Calculated properties

When amorphous Al–Ti–O (25 at.% Al, 12.5 at.% Ti and 62.5 at.% O) is calculated with r²SCAN+rVV10 (remark: a learned potential made the glass), the vibrational entropy at 300 K is 1.72 k_B per atom and the zero-point energy is 85.5 meV/atom.

When As4Hf3NiPd3 in Pm, No. 6 is calculated with r2SCAN, the energy above hull is 18 meV/atom, the cohesive energy is 5.14 eV/atom, the states at Fermi level is 0.09 per eV per atom, the unenhanced Sommerfeld coefficient is 2.3 mJ/(mol K²), the density is 10.55 g/cm³ and the formation energy with spin-orbit coupling is -0.815 eV/atom.

We ran r2SCAN on GaSc2Y in Cmcm, No. 63 and found that its energy above hull is 59 meV/atom, its cohesive energy is 4.13 eV/atom, its states at Fermi level is 0.75 per eV per atom, its unenhanced Sommerfeld coefficient is 7.04 mJ/(mol K²) and its density is 4.25 g/cm³.

We ran r2SCAN on Ca6HN6Tc2 in R-3, No. 148 and found that its energy above hull is 0.0 meV/atom, its cohesive energy is 4.75 eV/atom, its states at Fermi level is 0.39 per eV per atom, its unenhanced Sommerfeld coefficient is 14.0 mJ/(mol K²) and its density is 3.91 g/cm³.

When CeK2Se4Th in P2/m, No. 10 is calculated with r²SCAN+rVV10, the energy above hull is 35 meV/atom, the cohesive energy is 4.82 eV/atom, the states at Fermi level is 0.65 per eV per atom, the unenhanced Sommerfeld coefficient is 12.16 mJ/(mol K²), the density is 5.22 g/cm³ and the formation energy with spin-orbit coupling is -1.895 eV/atom.

When calcium scandate (CaSc2O4) in Cmcm, No. 63 is calculated with a learned potential, harmonic, on a structure that the potential relaxed and DFT didn't, the ratio of the lowest phonon gap's upper edge to its lower (1 if there is no gap) by a learned potential is 1, the zero-point energy by a learned potential is 67.5 meV per atom and the vibrational entropy at 298 K by a learned potential is 115.5 J/(mol K).

We ran r2SCAN on Mg4Ir7Ge6 in Im-3m and found that its energy above hull is 0.0 meV/atom, its cohesive energy is 5.18 eV/atom, its states at Fermi level is 0.40 per eV per atom, its unenhanced Sommerfeld coefficient is 16.1 mJ/(mol K²), its density is 11.77 g/cm³ and its formation energy with spin-orbit coupling is -0.470 eV/atom.

When Hg2Mn3O8 in C2/m, No. 12 is calculated with r²SCAN+U, the isochoric heat capacity (50 K) is 44 J/(mol K), the isochoric heat capacity (100 K) is 94 J/(mol K), the isochoric heat capacity (200 K) is 187 J/(mol K), the isochoric heat capacity (298 K) is 243 J/(mol K), the isochoric heat capacity (600 K) is 299 J/(mol K) and the isochoric heat capacity (1000 K) is 315 J/(mol K).